DFT results

Compound  Symmetry  Case  Functional  Remark  Result  observed
indium monoselenide  No. 12  ε_biax = -1% in the (100) plane  rVV10  doubtful: it relaxed to a cell whose proportions differ from the given one's by over 8%  directionally averaged hole effective mass (harmonic mean) 0.245 m_e; energy relative to the unstrained structure 0.920 meV/atom; average in-plane normal stress (+ tensile, − compressive) -0.537 GPa  unstrained InSe (γ, R3m): hole mass 0.73 m_e (in the basal plane, photoluminescence)
Sr2OBrI  C2/m  -  r²SCAN+D4  doubtful  directionally averaged hole effective mass (harmonic mean) 3.527 m_e  -